Simulation summary

According to r²SCAN, Ni5Cu6 (space group C2/m) has a log moment slope with log volume of 3.46 and a hydrostatic bulk modulus of 186 GPa.

According to r²SCAN+U, MgGa2VO6 (space group P1) has a mean spins with what they induce (V) of 1 μB.

At the r²SCAN+rVV10 level, Ba2CaO2I2 (space group I4/mmm) shows an electron mass (in the ab plane) of 0.74 m_e and an electron mass (along c) of 0.39 m_e.

According to r²SCAN, MgCo6AsP3 (space group P-6m2) has a formation energy of -0.41 eV/atom.

According to r²SCAN, a (010) slab of litidionite (KNaCuSi4O10) (O termination above O) has an outer atoms move out from slab middle (O) of 0.00 Å.

According to r²SCAN+rVV10, Cs2Cd4ZnSnSe8 (space group C2/c) (temperature: 300) has a lattice thermal conductivity along c at 300 K by the Boltzmann equation in r2SCAN of 0.34 W/(m K).

At the r²SCAN+U level, Ba4Co2NbMoO12 (space group Cmmm) shows a formation energy of -2.63 eV/atom.

According to optB86b-vdW, the (11-20) surface of HgBiAs (space group R3m) (10.0 Å film) has a surface electron affinity of 3.87 eV.

According to r²SCAN, Ca2Pt3Ga5 (space group Ibam) has a reflectance (450 nm) of 44 %, a reflectance (550 nm) of 52 %, a reflectance (633 nm) of 56 % and a reflectance (650 nm) of 57 %.

At the r²SCAN level, Na2Ca3Ta2O9 (space group R32) (remark: signs depend on the cell's orientation) shows an ions' part of the Pockels coefficient (r11) of -0.77 pm/V and an ions' part of the Pockels coefficient (r41) of 0.12 pm/V.

At the r²SCAN level, HfNi12Al3 (space group P4/mmm) shows a field gradient Vzz (Hf) of 1.56 ×10²¹ V/m², a field gradient's asymmetry (Hf) of 0.00, a quadrupole coupling size (Hf) of 127 MHz and a highest NQR line (Hf) of 27.3 MHz.

At the r²SCAN+rVV10 level, AsI (space group C2/m) shows a mean Bader basin volume (As) of 23.6 Å³ and a mean Bader basin volume (I) of 41.4 Å³.

According to r²SCAN+rVV10, Ba2PdAgSb2 (space group P-6m2) has a colour CIELAB (L*) of 68, a colour CIELAB (a*) of -2, a colour CIELAB (b*) of 4 and a colour CIELAB (C*) of 5.

At the HSE06+SOC level, negative charge carriers (e⁻) in InGa2F9 (space group P321) shows a Seebeck coefficient at 900 K (doping 1e+18 per cm³) of -551 μV/K, a Seebeck coefficient at 900 K (doping 1e+19 per cm³) of -354 μV/K and a Seebeck coefficient at 900 K (doping 1e+20 per cm³) of -170 μV/K.

According to r²SCAN+rVV10, Mn3Te2Se4 (space group P3m1) has a net magnetic moment of 1.03 μB/atom.

At the r²SCAN+rVV10 level, Na2CeInSe4 (space group P2/m) shows a volume of 25.6 Å³/atom.

At the r²SCAN+U+rVV10 level, 1T-VCl2 (at 300 K) shows a lattice thermal conductivity within one 100 nm grain (a) of 14 W/(m K), a lattice thermal conductivity within one 100 nm grain (b) of 14 W/(m K) and a lattice thermal conductivity within one 100 nm grain (c) of 1.1 W/(m K).

At the r²SCAN with HSE06 band edges level, F on S's site in wurtzite-stannite Cu2CdGeS4 (space group Pmn21) (site 2a at 0 0.35 0.9) shows a transition level above valence band (+1/-1) of 1.07 eV and a transition level below conduction band (+1/-1) of 0.61 eV.

At the GAM level, C3H5N9 (space group P-1) shows a mean electron effective mass of 2.47 m_e.

According to HSE, a zinc divacancy in sphalerite ZnTe (remark: v_Zn–v_Zn can rearrange into a lower defect) has a metastable transition level above valence band (-1/-2) of 0.47 eV and a metastable transition level below conduction band (-1/-2) of 1.77 eV.

At the WC level, Cs2Rb2BeP2 (space group R-3m) shows a formation energy of -0.37 eV/atom.

According to LDA, Ag2MgGeTe4 (space group I-4) has a bulk modulus of 52 GPa.

According to r²SCAN+U and HSE06, Na2UO2(BO3) (space group Cmcm) has an electronic permittivity of 2.99, an ionic permittivity of 9.70, a refractive index of 1.73, a birefringence of 0.016, a reflectance below the gap of 0.071 and an electronic polarisability of 10.9 Å³ per formula unit.

At the HSE level, SrTiF6 (space group R-3m) shows a calculated band gap of 6.64 eV.